First-principles data

r2SCAN+rVV10 predicts that orthorhombic CsZnPO4 (Pna21) has a magnetic moment of 0.00 μB/formula unit.
DFT-PBEsol predicts that orthorhombic Co2Ir3Al4 (Pmmm) (remark: another spin order may be lower) has a net moment of 3.54 μB per formula unit.
DFT-r2SCAN predicts that triclinic MnSn3 (P-1) (remark: the magnetic order is undecided) has a total spin moment per formula unit of 0.00 μB.
DFT-r2SCAN gives Mn2CuB2 (P4/mbm) a total magnetic moment per formula unit of 5.59 μB.
DFT-PBEsol gives orthorhombic MnIr5 (Cmmm) a total spin moment per formula unit of 1.75 μB.
DFT-r2SCAN gives tetragonal Ra2GaO3Cl (P4/nmm) a magnetic moment of 0.00 μB/formula unit.
DFT-PBE gives cubic EuMgPtSn (F-43m) a total spin moment per formula unit of 0.00 μB.
r2SCAN+rVV10 gives hexagonal (NO2)(PO3) (P63/m) a magnetic moment of 0.00 μB/formula unit.